Calculations on Gd3Ga5O12 (Ia-3d) with r2SCAN yield an energy above hull of 0.0 meV/atom, a cohesive energy of 5.79 eV/atom and a density of 7.10 g/cm³. In the lab, it shows a density of 7.02 g/cm³ (garnet, average specific gravity). With r2SCAN+rVV10, we obtain for Ba3Te2F2 (C2/m, #12) an elastic constant (C46) of 0.7 GPa.